With r2SCAN+SOC, we obtain for negative charge carriers (e⁻) in Sr5Te4Se in I4/mmm a Seebeck coefficient α for a doping density of 1e+18/cm³ at 900 K of -625 uV/K, a Seebeck coefficient α for a doping density of 1e+19/cm³ at 900 K of -427 uV/K, a Seebeck coefficient α for a doping density of 1e+20/cm³ at 900 K of -235 uV/K and a Seebeck coefficient α for a doping density of 1e+21/cm³ at 900 K of -81 uV/K.
With r2SCAN+rVV10, we obtain for Cs6OCl4 in R-3c (remark: without LO-TO splitting) a highest Γ-point phonon frequency of 230 1/cm.
With DFT (r2SCAN), we obtain for the (111) Al16Pd7Sc6 surface in Fm-3m (terminated by 3 Sc over 3 Al) a workfunction of 3.58 eV.
With r2SCAN with HSE06 band edges, we obtain for O_i in La2O6S in C2/c (under the most favorable growth conditions for the defect) a formation energy at the VBM for charge state +1 of 1.00 eV, a formation energy at the VBM for charge state 0 of 2.01 eV, a formation energy at the VBM for charge state -1 of 5.24 eV and a formation energy at the VBM for charge state -2 of 8.58 eV.
Calculations on SnZnMgSe4 in I-4 (calculated at 300 K) with r2SCAN+rVV10 yield a phonon frequency below which 50% of the heat is carried of 36 1/cm and a phonon frequency below which 90% of the heat is carried of 70 1/cm.
With r2SCAN with HSE06 band edges, we obtain for interstitial O in InGaO3 in R-3 (in the growth that favours it most) a formation energy at the VBM for charge state +2 of 1.56 eV, a formation energy at the VBM for charge state +1 of 2.25 eV, a formation energy at the VBM for charge state 0 of 3.42 eV, a formation energy at the VBM for charge state -1 of 6.75 eV and a formation energy at the VBM for charge state -2 of 9.83 eV.
Calculations on AgPtCa2 in P21/m with DFT (r2SCAN) yield a ρλ along the worst axis of 31.0 ×10⁻¹⁶ Ω m².
With DFT (r2SCAN), we obtain for Ti4N in Cmmm a formation energy from the elements of -0.84 eV/atom.
With DFT (r2SCAN), we obtain for VK2I3F in Immm a wavenumber of the lowest-lying optical phonon at the Brillouin zone centre (negative if imaginary) of 35.50 1/cm.
With DFT (r2SCAN), we obtain for In3IrSc4 in P4/mmm a crystal density of 7.10 g cm⁻³, a decomposition energy (negative if stable) of 5 meV per atom and a density of states at the Fermi level of 0.49 per eV per atom.
With r2SCAN+U, we obtain for RhFeF6 in P-31c a formation energy from the elements of -2.21 eV/atom.
Calculations on Ti3N in P6322 with DFT (r2SCAN) yield a crystal density of 4.75 g cm⁻³, a decomposition energy (negative if stable) of 14 meV per atom, a cohesive energy E_c of 5.79 eV/atom and a density of states at the Fermi level of 0.35 per eV per atom.
Calculations on Ga2AgPd7 in I4/mmm with DFT (r2SCAN) yield an average QTAIM charge of Pd of -0.22 e, an average QTAIM charge of Ag of 0.15 e and an average QTAIM charge of Ga of 0.68 e.
With GAM, we obtain for the (001) Pt3NbTi2 surface in Imma (17.7 Å thick film) (remark: doubtful: it includes the strain energy of another functional's geometry) a surface formation energy of 2.39 J m⁻².
Calculations on AlCuPtY3Mg3 in P3 with r2SCAN+SOC yield a near-Fermi-level density of states (DOS, window half-width ≈ 0.4 eV) of 0.642 states/eV per atom.
Calculations on InAuNb2 in I4/mmm with DFT (r2SCAN) yield a shear modulus of 49.0 GPa, a tensile modulus of 134 GPa, a Poisson's coefficient ν of 0.37, a crystal density of 11.3 g cm⁻³, a bulk modulus (K) of 165 GPa and a universal anisotropic index of 6.8.